DFT results

Compound	Symmetry	Case	Theory	Remark	Result
AuPrSn	P6_3/mmc	-	r²SCAN	-	wavelength of the reflectance dip 440 nm; reflectance R(λ_dip) 37 %
Ca4Ni4Sn3	Cmcm	-	r²SCAN	-	DOS(E_F) 0.49 per eV per atom
C14H15ClN2O	P-1	-	r2SCAN+rVV10	-	E_hull 148 meV atom⁻¹; cohesive energy E_c 4.93 eV per atom; density ρ 1.46 g cm⁻³
B24CMg2	P-4n2	at 300 K	r²SCAN	-	κ_L along a 9.4 W/(m K); b-direction phonon thermal conductivity k_ph 9.4 W/(m K); κ_lat (c axis) 17 W/(m K)
V3Si2O8	P21/c	-	r2SCAN+rVV10	-	density ρ 3.99 g cm⁻³; energy above the convex hull of competing phases 51 meV atom⁻¹; cohesive energy E_c 6.40 eV per atom
RaZnH4	Pnma	-	r²SCAN	-	⟨V_Bader⟩(Ra) 30.7 Å3; ⟨V_Bader⟩(Zn) 16.4 Å3; ⟨V_Bader⟩(H) 10.9 Å3
Zr2TiPd3	Cmmm	-	r²SCAN	-	Zr-4d N(E_F) per eV per Zr atom 0.96; Ti-3d N(E_F) per eV per Ti atom 0.98; Pd-4d N(E_F) per eV per Pd atom 0.21
BaMgO6SrTa	F-43m	-	r²SCAN	-	second-order elastic constant C11 227 GPa; second-order elastic constant C12 84.9 GPa; second-order elastic constant C44 72.4 GPa
Br6Li2RbSb	R-3	+0.8% biaxial strain in the (0001) plane	PET-MAD-S 1.6 (machine-learned potential)	without LO-TO splitting	highest phonon wavenumber at q = 0 (without LO–TO splitting) 247 cm^-1
AsB3O6	P2_13	-	HSE06	-	calculated E_g 6.8 eV
Ca4N8Nb3Zr	R-3m	-	r²SCAN	-	ħω_p 4.24 eV; square root of the mean-square Fermi velocity 5.29 ×10⁵ m/s; electrical resistivity times electron MFP 15.2 ×10⁻¹⁶ Ω m²; minimum unscreened plasma frequency 3.39 eV; ħω_p (max) 4.61 eV; electrical resistivity times electron mean free path (ρ·λ) for transport along the best axis 13.0 ×10⁻¹⁶ Ω m²
Al4ScTi2	I4/mmm	-	r²SCAN	-	ρ_ab (phonon-limited, 300 K) 34.36 μΩ-cm; c-axis resistivity due to electron-phonon scattering at 300 K 21.76 μΩ-cm; EPC constant λ 0.350; average distance an electron travels between collisions at 300 K 5.259 nm
InLu2N5Sc2	R3m	-	r²SCAN	-	conduction-band effective mass 0.36 m0
Tl4OF2	I-42m	-	r2SCAN+rVV10 shifted to the HSE06 gap	-	calculated absorption threshold measured from the band-gap energy 0.57 eV; energy at which direct absorption first reaches 10 per micrometre 2.39 eV; direct contribution to the absorption coefficient at 589 nm 0.00 per μm; η_max of an ideal 0.5 μm thick solar cell (direct transitions only) 13.4 %
CSiV2	P6_3/mmc	-	r²SCAN	-	second-order elastic constant C11 339 GPa; second-order elastic constant C12 127 GPa; second-order elastic constant C13 173 GPa; second-order elastic constant C33 368 GPa; second-order elastic constant C44 205 GPa
Y2Zn3	Cmcm	-	r²SCAN	-	G 39 GPa; Young's modulus (Y) 97 GPa
Ba2O6PoTi	Fm-3m	-	r2SCAN shifted to the HSE06 gap	-	energy at which direct absorption first reaches 10 per micrometre 4.50 eV; direct contribution to the absorption coefficient at 589 nm 0.00 per μm; η_max of an ideal 0.5 μm thick solar cell (direct transitions only) 1.4 %
BeCd2S4Se2Zn3	P1	-	GGA-PBEsol	-	V/N 21 Å³ per atom
CsZnP	P63/mmc	-	TASK	-	conduction-band effective mass 0.40 m0
orthorhombic inverse perovskite OSiSr3	-	-	r2SCAN and r2SCAN+rVV10	-	optical dielectric constant 11.4; lattice contribution to the permittivity ε_latt 15.6; RI 3.37; birefringence δ 0.026; sub-gap reflectivity R 0.294; electronic polarizability α_e 23.4 Å³ per formula unit
scheelite-type F4SrZn	-	(112) surface, outermost layer F, subsurface 2 F, from the bulk band edges	HSE06	-	surface ionisation energy 10.2 eV
In3PTe3	Pmn2_1	-	r2SCAN+rVV10	-	Pugh's ratio B/G 1.90; compressional wave velocity 3.27 km s⁻¹; shear sound velocity 1.82 km s⁻¹; average speed of sound 2.03 km s⁻¹; θ_D 189 K; minimum lattice thermal conductivity 0.38 W/(m K)
AgSe2Tm	P2_12_12_1	Zr on the Tm site	r2SCAN with HSE06 band edges	-	number of unpaired electrons outside 4f shells in charge state +1 0.00; number of unpaired electrons outside 4f shells in charge state 0 1; number of unpaired electrons outside 4f shells in charge state -1 2
Ag3La3Zn8	Immm	-	r²SCAN	-	ρλ product along the least favorable axis 36.6 ×10⁻¹⁶ Ω m²